DFT results

[r²SCAN+rVV10] orthorhombic Hf₂GaTe [Cmcm, no. 63]: imaginary part of the dielectric constant due to interband transitions at 3 eV = 11, imaginary part of the dielectric constant due to interband transitions at 5 eV = 9.7